DFT results

Ba₄Bi₃ (space group I4̄3d, cubic) | r2SCAN+rVV10 | interband ε2 (0.5 eV) 21 | interband ε2 (0.75 eV) 13 | interband ε2 (1 eV) 5.5 | interband ε2 (1.25 eV) 1.9 | interband ε2 (1.5 eV) 0.53 | interband ε2 (2 eV) 10
Pd₉AgAl₂ (space group P4/mmm, tetragonal) | r2SCAN meta-GGA | interband ε2 (3 eV) 9.9 | interband ε2 (5 eV) 5.4